Calculated properties

AgCuSe4SiZn (I-4, No. 82)
functional: r2SCAN meta-GGA
cell volume: 361.6 Å³
number of atoms in the cell: 16

wurtzite InSb
functional: revPBE+D3(BJ)
cell volume: 139.2 Å³
number of atoms in the cell: 4

H7V4 (P-43m, No. 215)
functional: r2SCAN meta-GGA
volume of the unit cell (11 atoms): 71.50 Å³
volume per atom: 6.500 Å³

FeSi-type RuSi
functional: PET-OMAD-S (machine-learned potential)
cell volume: 103.0 Å³
number of atoms in the cell: 8

La4PtCu3 (Pmm2)
functional: DFT (PBEsol)
conventional cell volume (8 atoms): 192.2 Å³
volume per atom: 24.03 Å³

C3Nb2Zr (P-3m1, No. 164)
functional: r2SCAN meta-GGA
volume of the unit cell: 70.80 Å³
number of atoms in the cell: 6
volume per atom: 11.80 Å³

Tl4Ce3InSe8 (R-3m)
functional: r2SCAN+rVV10
conventional cell volume (hexagonal axes): 1439 Å³
number of formula units Z: 3

Au2Pt (Immm, No. 71)
functional: vdW-DF
cell volume: 110.1 Å³
number of atoms in the cell: 6
volume per atom: 18.35 Å³

Nb7Ir (I4/mmm)
functional: HSE06 hybrid DFT
conventional cell volume (16 atoms): 274.3 Å³

Ba2Pt2Cu (Cmce)
functional: r2SCAN meta-GGA
conventional cell volume (Z = 4): 498.2 Å³

L10 CoPt (P4/mmm)
functional: r2SCAN meta-GGA
cell volume (2 atoms): 26.70 Å³

langasite-type Fe3NbO14Si2Sr3
functional: r2SCAN+U
volume of the conventional unit cell (23 atoms): 308.2 Å³
volume per atom: 13.40 Å³